First-principles data

1. Sc2Mn3Si (scandium manganese silicide) (C2), (310) surface plane: r²SCAN surface energy 1.63 J/m2
2. Fe3Co2Ni7 intermetallic (C2), (001) surface plane, 6.0 Å film: MEAM (force field) surface energy 1.92 J/m2